First-principles data

At the HSE06 level, monoclinic magnesium tungsten oxide Mg3WO6 (No. 14) shows a unit cell volume of 203.8 Å³, a number of formula units Z of 2 and a volume per atom of 10.19 Å³. At the OFR2 level, InAlGa2As2P2 (Pm) shows a cell volume V of 180.2 Å³, a number of formula units Z of 1 and a volume per atom of 22.53 Å³. At the r²SCAN level, trigonal AlSiCN (No. 156) shows a volume of the unit cell (4 atoms) of 41.56 Å³. According to SevenNet-l3i5 (machine-learned potential), orthorhombic InB4Sb5 (No. 44) has a unit cell volume of 416.9 Å³ and a number of formula units Z of 2. According to HSE06, monoclinic Ta-W-Ru-Ag compound TaWRu4Ag2 (No. 12) has a cell volume (16 atoms) of 235.8 Å³. According to WC, trigonal strontium lead telluride SrPb2Te3 (No. 164) has a unit cell volume of 206.7 Å³ and a number of formula units Z of 1. At the r²SCAN level, Ti2WSi2 (P4/mbm) shows a unit-cell volume of 146.6 Å³ and a number of formula units Z of 2. At the r2SCAN+rVV10 level, hexagonal strontium tin chloride SrSn2Cl6 (No. 189) shows a conventional cell volume of 219.6 Å³ and a number of atoms in the cell of 9. At the r²SCAN level, orthorhombic manganese copper germanide MnCu2Ge (No. 63) (remark: doubtful) shows a cell volume of 209.9 Å³ and a number of formula units Z of 4. According to r²SCAN, BaYNiS3 (Cmcm) has a conventional cell volume (24 atoms) of 549.8 Å³. According to PET-OMat-S (machine-learned potential), tetragonal Ba-Cu-Ag-In compound BaCuAg2In (No. 107) has a volume of the conventional unit cell (Z = 2) of 250.9 Å³ and a volume per atom of 25.09 Å³. At the r2SCAN+rVV10 level, monoclinic rubidium manganese scandium telluride Rb2MnSc2Te6 (No. 12) shows a volume of the conventional unit cell of 758.8 Å³ and a number of atoms in the cell of 22. At the r²SCAN level, orthorhombic barium palladium antimonide BaPdSb2 (No. 63) shows a unit-cell volume of 455.7 Å³, a number of formula units Z of 4 and a volume per atom of 28.48 Å³. According to r²SCAN, triclinic lanthanum aluminum gallium oxide La4AlGa3O12 (No. 2) has a unit cell volume of 231.5 Å³ and a number of formula units Z of 1. At the SevenNet-0 (machine-learned potential) level, trigonal GaAlBAs3 (No. 156) shows a volume of the conventional unit cell of 120.0 Å³ and a number of formula units Z of 1. At the r²SCAN level, trigonal Hf4Zr2TlPbB10 (No. 156) shows a unit cell volume of 222.8 Å³ and a number of formula units Z of 1. At the MACE-MPA-0 (machine-learned potential) level, monoclinic ordered W0.4Mo0.6 (No. 12) shows a unit cell volume (10 atoms) of 158.2 Å³. According to HSE06, tetragonal scandium zirconium gallium carbide Sc2ZrGaC (No. 123) has a volume of the conventional unit cell of 88.89 Å³ and a number of formula units Z of 1. At the MACE-MPA-0 (machine-learned potential) level, BaSrRu2O6 (Imm2) shows a unit-cell volume (20 atoms) of 260.2 Å³. According to r²SCAN, monoclinic vanadium platinum nitride V3PtN (No. 12) has a cell volume V of 237.6 Å³ and a number of formula units Z of 4. At the BEEF-vdW level, rhombohedral Ba-Co-Ga compound Ba2CoGa (No. 160) shows a volume of the unit cell (hexagonal axes, Z = 3) of 431.1 Å³ and a volume per atom of 35.93 Å³. At the r2SCAN+U level, Li2NiAlO4 (C2/c) shows a volume of the unit cell (32 atoms) of 260.2 Å³ and a volume per atom of 8.130 Å³. At the SevenNet-0 (machine-learned potential) level, tetragonal praseodymium vanadium chromium oxide Pr2VCrO6 (No. 123) shows a cell volume of 122.0 Å³ and a number of formula units Z of 1. At the HSEsol level, rhombohedral Ge4Te3Se (No. 160) shows a unit cell volume (hexagonal axes) of 614.6 Å³, a number of formula units Z of 3 and a volume per atom of 25.61 Å³.